We ran r2SCAN meta-GGA on ordered Sr₀.₅Ca₁.₅Si in Pmc2₁ and found that its electron effective mass mn* (density of states) is 0.38 m_0, its effective DOS Nc (T = 300 K) is 5.8e+18 per cm³, its energy of the next conduction band above the lowest one is 0.68 eV, its effective mass of a hole (m*h) is 0.72 m_0, its hole DOS effective mass is 1.3 m_0 and its effective density of states for holes at T = 300 K is 3.9e+19 per cm³.
We ran r2SCAN+U on the (112̄2) surface of LaCoSeO₆ in P312 (terminated by O over 2 O, from the bulk band edges) and found that its surface electron affinity is 3.44 eV.
When PaTiCl₆ (protactinium titanium chloride) in C2/m is calculated with HSE06 hybrid DFT, the calculated min. direct gap is 2.34 eV.
We ran PBEsol+DMFT on Co2CuSn in P4/mmm and found that its calculated E_gap is 0.00 eV.
We ran r2SCAN meta-GGA on Y₂ZnSi₃ (yttrium zinc silicide) in Imm2 and found that its modulus of rigidity is 65 GPa and its elastic modulus is 159 GPa.
We ran r2SCAN meta-GGA on the (111) surface of intermetallic HfSn in P2₁3 (terminated by a half-occupied layer of Sn over Hf) and found that its WF is 3.88 eV.
When CsNa₂AgCl₄ (cesium sodium silver chloride) in Cmcm is calculated with r2SCAN+rVV10, the energy above hull (E_hull) is 51 meV/atom, the atomization energy per atom is 3.21 eV per atom and the density ρ is 3.31 g cm⁻³.
We ran r2SCAN meta-GGA on Ba₂YAg₅S₆ (barium yttrium silver sulfide) in C2/m and found that its elastic tensor component C44 is 15.8 GPa, its elastic tensor component C55 is 23.4 GPa, its elastic tensor component C66 is 29.2 GPa, its elastic tensor component C15 is 7.8 GPa, its elastic tensor component C25 is -1.1 GPa and its elastic tensor component C35 is 13.2 GPa.
When Ga3O3N in Pm is calculated with r2SCAN meta-GGA, the energy separation ΔE to the next valence band is 0.32 eV.
When intermetallic Mn₂PtZn in F4̄3m is calculated with r2SCAN with spin–orbit coupling, the orbital contribution to the Pt magnetic moment with spins oriented along the a axis is 0.003 μ_B.
When amorphous Si₀.₅Ge₀.₂₂Ti₀.₂₂Ba₀.₀₆O₁.₉₄ is calculated with r2SCAN+rVV10 (remark: a learned potential made the glass), the density ρ is 3.02 g cm⁻³.
When Ba6W2ON6 in R-3 is calculated with r2SCAN shifted to the HSE06 gap, the calculated absorption onset relative to the band gap is 0.22 eV, the threshold energy for direct absorption of 10 per micrometer is 1.89 eV, the optical absorption coefficient for vertical transitions at a wavelength of 589 nm is 8.7 per μm and the ideal solar cell efficiency η (thickness L = 0.5 μm, direct absorption) is 19.4 %.
When EuIr4In2Ge4 in I-42m is calculated with r2SCAN meta-GGA, the square root of the per-axis mean-square displacement (MSD) of Eu at 0 K is 0.038 Å, the square root of the per-axis mean-square displacement (MSD) of Ir at 0 K is 0.028 Å, the square root of the per-axis mean-square displacement (MSD) of In at 0 K is 0.038 Å and the square root of the per-axis mean-square displacement (MSD) of Ge at 0 K is 0.038 Å.
When the (101̄1) surface of La₆IrO₁₂ (lanthanum iridium oxide) in R3̄ (terminated by O over LaO) is calculated with r2SCAN meta-GGA, the Δz of surface O (positive away from the slab center) is -0.22 Å.
We ran r2SCAN meta-GGA on YCu₂O₄ (yttrium copper oxide) in C2/c and found that its net magnetic moment μ is 0.00 μ_B/atom.
We ran HSE06 hybrid DFT on intermetallic Ag₅Al in P3̄m1 (remark: doubtful: it includes the strain energy of another functional's geometry) and found that its E_f is -0.01 eV per atom.
When NaCaMnBr6 in P312 is calculated with r2SCAN+U+rVV10, the ħω_p is 0.91 eV, the square root of the mean-square Fermi velocity is 1.09 ×10⁵ m/s, the figure of merit ρ0λ is 69.5 ×10⁻¹⁶ Ω m², the minimum unscreened plasma frequency is 0.85 eV, the Drude plasma energy (maximum over directions) is 1.02 eV and the ρλ product along the best axis is 55.7 ×10⁻¹⁶ Ω m².
When Sc₃GaO (scandium gallium oxide) in Pm3̄m is calculated with r2SCAN meta-GGA, the average frequency weighted by the Sc partial VDOS is 211 cm-1, the average frequency weighted by the Ga partial VDOS is 138 cm-1 and the average frequency weighted by the O partial VDOS is 432 cm-1.
When V₂SiO₅ in Fddd (at 600 K) is calculated with r2SCAN+U, the lattice contribution to the thermal conductivity is 6.5 W/mK, the kL (no isotope scattering) is 6.5 W/mK, the κL at 100 nm grain size is 5.6 W/mK, the lattice thermal diffusivity is 2.0 mm²/s, the CV is 3.28 MJ/(m³ K) and the anharmonic linewidth/frequency (heat-capacity-weighted, %) is 3.2.
When intermetallic Co₂NiAl₃ in P4/mmm is calculated with DFT (PBEsol), the average volume per atom is 11.4 Å³ per atom.
When nickel on the sulfur site (site 4 of 8) in AsS₂ in P2₁ (1 in 16) is calculated with DD-RSH-CAM, the calculated width of the largest electronic gap close to EF is 1.948 eV and the calculated HOMO-LUMO energy gap ΔEHL is 1.948 eV.
When Tl2CeAg2Se4 in C2/m is calculated with r2SCAN+rVV10 shifted to the HSE06 gap, the calculated absorption onset relative to the band gap is 0.41 eV, the threshold energy for direct absorption of 10 per micrometer is 2.09 eV, the optical absorption coefficient for vertical transitions at a wavelength of 589 nm is 11 per μm and the ideal solar cell efficiency η (thickness L = 0.5 μm, direct absorption) is 19.3 %.
When Pd₃Ge (palladium germanide) in Pm3̄m (on the lattice of Pd3Sn) is calculated with HISS, the DOS near EF (about ±0.2 eV) is 0.229 states/eV per atom and the ⟨vF⟩ is 3.337 10⁵ m/s.
When the Ta₀.₇B₀.₃O₂.₂/4H-SiC interface is calculated with r2SCAN with hybrid band edges (remark: a learned potential made the glass; this method failed a lab check: barrier for electrons), the electron tunneling barrier is 0.545 eV.